Simulation summary

1. LaIr2Al2 (space group P4/nmm, no. 129): DFT-r2SCAN energy above the ground-state hull 0.0 meV atom⁻¹, cohesive energy 6.04 eV per atom, density of states at the Fermi energy 0.41 per eV per atom, band-structure Sommerfeld coefficient γ_band 4.85 mJ/(mol K²), density 10.15 g cm⁻³, formation energy with SOC -0.951 eV per atom
2. Ba3Au4In4 (space group I-43m, no. 217): DFT-r2SCAN energy above the ground-state hull 82 meV atom⁻¹, cohesive energy 3.29 eV per atom, density of states at the Fermi energy 0.94 per eV per atom, band-structure Sommerfeld coefficient γ_band 24.4 mJ/(mol K²), density 8.47 g cm⁻³, formation energy with SOC -0.636 eV per atom
3. Ti4Fe (space group I4/m, no. 87): DFT-r2SCAN energy above the ground-state hull 42 meV atom⁻¹, cohesive energy 4.73 eV per atom, density of states at the Fermi energy 1.12 per eV per atom, band-structure Sommerfeld coefficient γ_band 13.25 mJ/(mol K²), density 5.29 g cm⁻³
4. NiRhB (space group Fdd2, no. 43): DFT-r2SCAN energy above the ground-state hull 59 meV atom⁻¹, cohesive energy 5.68 eV per atom, density of states at the Fermi energy 0.51 per eV per atom, band-structure Sommerfeld coefficient γ_band 3.60 mJ/(mol K²), density 8.84 g cm⁻³
5. Y2Au4ZnIn (space group P4/mmm, no. 123): DFT-r2SCAN energy above the ground-state hull 41 meV atom⁻¹, cohesive energy 3.94 eV per atom, density of states at the Fermi energy 0.45 per eV per atom, band-structure Sommerfeld coefficient γ_band 8.48 mJ/(mol K²), density 11.74 g cm⁻³, formation energy with SOC -0.718 eV per atom
6. FeAlGe (space group P42/mmc): DFT-r2SCAN energy above the ground-state hull 130 meV atom⁻¹, cohesive energy 4.08 eV per atom, density of states at the Fermi energy 0.63 per eV per atom, band-structure Sommerfeld coefficient γ_band 4.50 mJ/(mol K²), density 5.70 g cm⁻³
7. YCuSi2 (space group P21/m, no. 11): DFT-r2SCAN energy above the ground-state hull 50 meV atom⁻¹, cohesive energy 4.95 eV per atom, density of states at the Fermi energy 0.16 per eV per atom, band-structure Sommerfeld coefficient γ_band 1.52 mJ/(mol K²), density 5.14 g cm⁻³
8. Sc2ZrN2 (space group R-3m): DFT-r2SCAN energy above the ground-state hull 65 meV atom⁻¹, cohesive energy 6.35 eV per atom, density of states at the Fermi energy 0.23 per eV per atom, band-structure Sommerfeld coefficient γ_band 2.75 mJ/(mol K²), density 4.80 g cm⁻³
9. BaPtSi2 (space group Pmmn, no. 59): DFT-r2SCAN energy above the ground-state hull 22 meV atom⁻¹, cohesive energy 5.06 eV per atom, density of states at the Fermi energy 0.36 per eV per atom, band-structure Sommerfeld coefficient γ_band 3.44 mJ/(mol K²), density 7.15 g cm⁻³, formation energy with SOC -0.792 eV per atom
10. Hf3Co8Ni (space group R3m): DFT-r2SCAN energy above the ground-state hull 57 meV atom⁻¹, cohesive energy 5.34 eV per atom, density of states at the Fermi energy 0.80 per eV per atom, band-structure Sommerfeld coefficient γ_band 22.7 mJ/(mol K²), density 11.3 g cm⁻³, formation energy with SOC -0.216 eV per atom
11. ZrPd8 (space group I4/mmm): DFT-r2SCAN energy above the ground-state hull 0.0 meV atom⁻¹, cohesive energy 4.72 eV per atom, density of states at the Fermi energy 0.82 per eV per atom, band-structure Sommerfeld coefficient γ_band 17.37 mJ/(mol K²), density 11.28 g cm⁻³
12. Hf8FeCo2 (space group C2/m, no. 12): DFT-r2SCAN energy above the ground-state hull 107 meV atom⁻¹, cohesive energy 5.99 eV per atom, density of states at the Fermi energy 0.61 per eV per atom, band-structure Sommerfeld coefficient γ_band 15.7 mJ/(mol K²), density 12.88 g cm⁻³, formation energy with SOC -0.083 eV per atom
13. EuZn2Sn2 (space group P21/m, no. 11): DFT-r2SCAN energy above the ground-state hull 11 meV atom⁻¹, cohesive energy 2.73 eV per atom, density of states at the Fermi energy 0.19 per eV per atom, band-structure Sommerfeld coefficient γ_band 2.30 mJ/(mol K²), density 7.33 g cm⁻³, formation energy with SOC -0.399 eV per atom
14. Fe4Pd3Pt2 (space group C2/m): DFT-r2SCAN energy above the ground-state hull 26 meV atom⁻¹, cohesive energy 4.91 eV per atom, density of states at the Fermi energy 0.68 per eV per atom, band-structure Sommerfeld coefficient γ_band 14.40 mJ/(mol K²), density 12.33 g cm⁻³, formation energy with SOC -0.203 eV per atom
15. BaAgAs (space group P-6m2, no. 187): r2SCAN+rVV10 energy above the ground-state hull 26 meV atom⁻¹, cohesive energy 3.74 eV per atom, density of states at the Fermi energy 0.004 per eV per atom, band-structure Sommerfeld coefficient γ_band 0.027 mJ/(mol K²), density 6.46 g cm⁻³
16. Cu4Au4Zn3 (space group Immm): DFT-r2SCAN energy above the ground-state hull 16 meV atom⁻¹, cohesive energy 3.19 eV per atom, density of states at the Fermi energy 0.27 per eV per atom, band-structure Sommerfeld coefficient γ_band 6.9 mJ/(mol K²), density 13.11 g cm⁻³, formation energy with SOC -0.138 eV per atom